Simulation summary

We ran r2SCAN meta-GGA on LaMnCo2 (R-3m) and found that its conventional cell volume (hexagonal axes) is 236.4 Å³, its number of formula units Z is 3 and its volume per atom is 19.70 Å³.
We ran PBE0 on orthorhombic GeS (Pnma) and found that its conventional cell volume (Z = 4) is 175.6 Å³ and its volume per atom is 21.95 Å³.
We ran PET-OMat-S (machine-learned potential) on rhombohedral Ca<sub>2</sub>PBr (R-3m) and found that its conventional cell volume (hexagonal axes) is 330.4 Å³ and its number of atoms in the cell is 12.
When tetragonal Zn<sub>2</sub>GaSbN<sub>4</sub> (I-4) is calculated with DFT (PBEsol), the conventional cell volume (16 atoms) is 198.1 Å³.
We ran SevenNet-0 (machine-learned potential) on tetragonal GeGa<sub>2</sub>Se<sub>2</sub>Te<sub>2</sub> (I-4m2) and found that its conventional cell volume (Z = 2) is 364.0 Å³.
We ran r2SCAN meta-GGA on tetragonal CaIr<sub>2</sub>Al<sub>7</sub> (I4/mmm) and found that its conventional cell volume (Z = 2) is 356.9 Å³.
We ran revPBE+D3(BJ) on rhombohedral PbSnAs<sub>2</sub> (R3m) and found that its conventional cell volume (hexagonal axes, Z = 3) is 399.9 Å³.
We ran DFT (PBEsol) on tetragonal BaInTe<sub>2</sub>F (P4/mmm) and found that its conventional cell volume (Z = 1) is 146.6 Å³.
We ran r2SCAN+rVV10 on cubic La<sub>3</sub>RhTe<sub>3</sub> (I4<sub>1</sub>32) and found that its conventional cell volume is 1948 Å³, its number of formula units Z is 8 and its volume per atom is 34.79 Å³.
When trigonal Ti<sub>6</sub>P (P-31m) is calculated with r2SCAN meta-GGA, the conventional cell volume (7 atoms) is 123.7 Å³.
We ran mBEEF on Ti3S (R-3c) and found that its conventional cell volume (hexagonal axes, 24 atoms) is 404.7 Å³.
We ran DFT (PBEsol) on Mn2Fe5Pt (Imm2) (remark: not the ground state) and found that its conventional cell volume is 171.8 Å³, its number of atoms in the cell is 16 and its volume per atom is 10.74 Å³.
When M'-LuTaO<sub>4</sub> is calculated with r2SCAN+U, the conventional cell volume (12 atoms) is 142.7 Å³.
When orthorhombic Cd<sub>2</sub>PbO<sub>4</sub> (Pbam) is calculated with r2SCAN meta-GGA, the conventional cell volume is 189.5 Å³ and the number of atoms in the cell is 14.
We ran DFT-LDA on LaAgCdSb2 (P3m1) and found that its conventional cell volume (Z = 1) is 135.1 Å³.
When BaCeO3 (Pm-3m) is calculated with DFT (PBEsol), the conventional cell volume (Z = 1) is 86.54 Å³ and the volume per atom is 17.31 Å³.
We ran r2SCAN+U on tetragonal TiSnO<sub>3</sub> (I4/m) and found that its conventional cell volume is 578.0 Å³ and its number of atoms in the cell is 40.
We ran HSE06 hybrid DFT on orthorhombic PbGa<sub>2</sub>Te<sub>4</sub> (Cccm) and found that its conventional cell volume is 907.5 Å³ and its number of formula units Z is 4.
We ran DFT-LDA on orthorhombic PdB (Cmcm) and found that its conventional cell volume (8 atoms) is 79.68 Å³ and its volume per atom is 9.961 Å³.
When triclinic BiMoS<sub>3</sub> (P1) is calculated with r2SCAN+rVV10, the conventional cell volume is 1576 Å³, the number of formula units Z is 14 and the volume per atom is 22.51 Å³.
We ran r2SCAN meta-GGA on rhombohedral CdGa<sub>4</sub>ON<sub>4</sub> (R3m) and found that its conventional cell volume (hexagonal axes) is 364.2 Å³ and its number of formula units Z is 3.
When triclinic GaVSe<sub>4</sub> (P-1) is calculated with r2SCAN meta-GGA (remark: doubtful: this method may have relaxed the cell to another structure than the given one), the conventional cell volume (Z = 4) is 511.6 Å³.
We ran PBE+D3(BJ) on wurtzite AlN (P6<sub>3</sub>mc) and found that its conventional cell volume is 41.56 Å³ and its number of formula units Z is 2.
When tetragonal Au<sub>2</sub>InSn<sub>2</sub>Sb (P-4m2) is calculated with PET-OMAD-S (machine-learned potential), the conventional cell volume (Z = 1) is 148.7 Å³.
When orthorhombic CsRb<sub>3</sub>Ni<sub>2</sub>O<sub>4</sub> (Amm2) is calculated with r2SCAN meta-GGA, the conventional cell volume is 471.9 Å³ and the number of atoms in the cell is 20.
When BaAu2Al2 (P4/nmm) is calculated with DFT (PBEsol), the conventional cell volume (10 atoms) is 220.3 Å³.
When rhombohedral NaVCl<sub>6</sub> (R-3) is calculated with r2SCAN meta-GGA (remark: doubtful: two programs disagree under PBEsol), the conventional cell volume (hexagonal axes, Z = 3) is 642.4 Å³.
We ran DFT (PBEsol) on BaSrHfZrO6 (F-43m) and found that its conventional cell volume is 569.6 Å³ and its number of formula units Z is 4.
We ran DFT (PBEsol) on monoclinic NiWS<sub>4</sub> (P2/c) and found that its conventional cell volume is 189.6 Å³ and its number of atoms in the cell is 12.
We ran r2SCAN meta-GGA on trigonal Li<sub>3</sub>ScSb<sub>2</sub> (P-3m1) and found that its conventional cell volume is 118.2 Å³, its number of formula units Z is 1 and its volume per atom is 19.70 Å³.
We ran DFT (PBEsol) on monoclinic Ta<sub>2</sub>Se<sub>3</sub> (P2<sub>1</sub>/m) and found that its conventional cell volume (10 atoms) is 193.6 Å³.
We ran HSE06+D3 on triclinic C<sub>7</sub>H<sub>5</sub>NO<sub>5</sub> (P-1) and found that its conventional cell volume is 355.5 Å³, its number of formula units Z is 2 and its volume per atom is 9.874 Å³.